Calculated properties

Ag2CuO4 (#14), gap: HSE06 / r²SCAN+U with the gap of HSE06, with independent particles / film thickness required to reach an optical density of 3 at 193 nm 116 nm / film RI at 193 nm 1.24 / Im(ñ) of the film at 193 nm 0.94